Calculated properties

When ZnP (space group No. 61) is calculated with r2SCAN with spin–orbit coupling (remark: The undoped crystal's own electrons and holes change the coefficient by 10 μV/K or more up to 10¹⁸ per cm³ at 900 K, and the second set's often at heavier doping and lower temperature too. Those values hang on the gap, and on giving electrons and holes the same relaxation time. r2SCAN usually makes a gap too narrow. HSE06 gives these bands a gap of 1.41 eV), the undoped Seebeck coefficient (600 K) is -147 μV/K and the undoped Seebeck coefficient (900 K) is -102 μV/K. We ran HSE06 with spin–orbit coupling on Pd$_{3}$Bi$_{2}$S$_{2}$ (space group No. 12) and found that its undoped Seebeck coefficient (third, 300 K) is -4 μV/K, its undoped Seebeck coefficient (third, 600 K) is -7 μV/K and its undoped Seebeck coefficient (third, 900 K) is -7 μV/K. When sphalerite-type CdSe is calculated with r2SCAN with spin–orbit coupling (remark: The undoped crystal's own electrons and holes change the coefficient by 10 μV/K or more up to 10¹⁸ per cm³ at 900 K, and the second set's often at heavier doping and lower temperature too. Those values hang on the gap, and on giving electrons and holes the same relaxation time. r2SCAN usually makes a gap too narrow. HSE06 gives these bands a gap of 1.39 eV), the undoped Seebeck coefficient (600 K) is -606 μV/K and the undoped Seebeck coefficient (900 K) is -397 μV/K. When ZnInGaTe$_{2}$Se$_{2}$ (space group No. 1) is calculated with r2SCAN with spin–orbit coupling, the undoped Seebeck coefficient (900 K) is -508 μV/K. We ran HSE06 with spin–orbit coupling on CdInPS (space group No. 160) and found that its undoped Seebeck coefficient (a, 900 K) is -428 μV/K and its undoped Seebeck coefficient (c, 900 K) is -826 μV/K. We ran r2SCAN with spin–orbit coupling on Ba7Bi4O (space group C2/m) (remark: The undoped crystal's own electrons and holes change the coefficient by 10 μV/K or more up to 10¹⁸ per cm³ at 600 K and up to 10¹⁹ at 900 K, and the second set's often at heavier doping and lower temperature too. Those values, of which some even have their sign reversed, hang on the gap, and on giving electrons and holes the same relaxation time. r2SCAN usually makes a gap too narrow. HSE06 gives these bands a gap of 1.09 eV) and found that its undoped Seebeck coefficient (best conducting, 600 K) is -772 μV/K, its undoped Seebeck coefficient (best conducting, 900 K) is -550 μV/K, its undoped Seebeck coefficient (second, 600 K) is -128 μV/K, its undoped Seebeck coefficient (second, 900 K) is -199 μV/K, its undoped Seebeck coefficient (third, 600 K) is -396 μV/K and its undoped Seebeck coefficient (third, 900 K) is -338 μV/K. We ran HSE06 with spin–orbit coupling on HfAuGa (space group No. 187) and found that its undoped Seebeck coefficient (a, 300 K) is -6 μV/K, its undoped Seebeck coefficient (a, 600 K) is -2 μV/K, its undoped Seebeck coefficient (a, 900 K) is 4 μV/K, its undoped Seebeck coefficient (c, 300 K) is -42 μV/K, its undoped Seebeck coefficient (c, 600 K) is -61 μV/K and its undoped Seebeck coefficient (c, 900 K) is -70 μV/K. When CdZnSn$_{2}$As$_{4}$ (space group No. 82) is calculated with r2SCAN with spin–orbit coupling (remark: The undoped crystal's own electrons and holes change the coefficient by 10 μV/K or more up to 10¹⁸ per cm³ at 300 K, up to 10¹⁹ at 600 K and up to 10²⁰ at 900 K, and the second set's often at heavier doping and lower temperature too. Those values, of which some even have their sign reversed, hang on the gap, and on giving electrons and holes the same relaxation time. r2SCAN usually makes a gap too narrow. HSE06 gives these bands a gap of 0.45 eV), the undoped Seebeck coefficient (300 K) is -113 μV/K, the undoped Seebeck coefficient (600 K) is -82 μV/K and the undoped Seebeck coefficient (900 K) is -69 μV/K.